Simulation summary

| Compound | Space group | Case | lab value | Method | Result |
|---|---|---|---|---|---|
| FeICl<sub>5</sub> | C2/c, no. 15 | - | - | r2SCAN+U+rVV10 | absolute value of the spin moment μ<sub>S</sub> at the Fe site (SOC included) 3.85 Bohr magnetons; absolute value of the spin moment μ<sub>S</sub> at the I site (SOC included) 0.30 Bohr magnetons; total spin moment M<sub>spin</sub> with spin–orbit coupling (SOC) 4.03 μB per formula unit |
| K3BrCl2 | P-3m1 | - | - | r2SCAN+rVV10 | effective mass of electrons in the (001) plane 0.43 mₑ; m<sub>e</sub>*[001] 0.42 mₑ |
| Tl<sub>2</sub>AgUSe<sub>4</sub> | P2/m, no. 10 | - | - | r2SCAN+rVV10 | average Bader charge of Tl 0.55 e; average Bader charge of Ag 0.40 e; average Bader charge of U 1.97 e; average Bader charge of Se -0.87 e |
| C<sub>3</sub>H<sub>10</sub>NBr | P2<sub>1</sub>/m, no. 11 | - | - | r2SCAN+rVV10 | number of electrons in occupied 2p states per C atom 3.1; DOS-weighted average of E − E<sub>VBM</sub> over occupied C 2p states -5.08 eV; number of electrons in occupied 1s states per H atom 0.6; DOS-weighted average of E − E<sub>VBM</sub> over occupied H 1s states -5.27 eV; number of electrons in occupied 2p states per N atom 2.9; DOS-weighted average of E − E<sub>VBM</sub> over occupied N 2p states -6.69 eV |
| Au on BP(001) | - | - | - | DFT-r2SCAN | γ<sub>int</sub> 0.860 J/m² |
| chalcopyrite GaSb<sub>0.5</sub>As<sub>0.5</sub> | - | T/K = 300 | - | r2SCAN+rVV10 | upper cut-off frequency enclosing 50% of the integrated spectral thermal conductivity κ(ω) 45 cm⁻¹; upper cut-off frequency enclosing 90% of the integrated spectral thermal conductivity κ(ω) 108 cm⁻¹ |
| BiNi2O4 | Fd-3m | (111) surface | - | DFT-r2SCAN | specific surface energy 0.78 J/m² |
| Zr<sub>2</sub>ON<sub>2</sub> | P1, no. 1 | - | - | r2SCAN shifted to the HSE06 gap | refractive index at 589 nm at 46° to the c axis 2.67; index of refraction at 589 nm along a principal axis tilted 45° from a 2.70; refractive index at 589 nm at 55° to the c axis 2.72 |
| Cr<sub>2</sub>TaO<sub>6</sub> | P-31m, no. 162 | - | - | r2SCAN+U | N(E<sub>F</sub>) including spin-orbit coupling 0.50 per eV per atom |
| GeV4S8 | I-4m2 | - | GeV4S8 (orthorhombic, Imm2): density 3.953 g/cm³ (4 K, X-ray density) | DFT-r2SCAN | distance to the convex hull 4 meV atom⁻¹; cohesive energy 4.59 eV atom⁻¹; theoretical density 3.77 g cm⁻³ |
| Ca<sub>2</sub>YbCu<sub>2</sub>O<sub>4</sub>Cl<sub>2</sub> | I4/mmm, no. 139 | - | - | r2SCAN+U | computed E<sub>g</sub> (with SOC) 0.00 eV |
| La8Ge3Se5 | R-3m | Cl substituting for Se (site 1 of 3), 1 in 10 | - | DFT-PBEsol | density of states N(E) averaged over approximately E<sub>F</sub> ± 0.4 eV 0.373 states/eV per atom |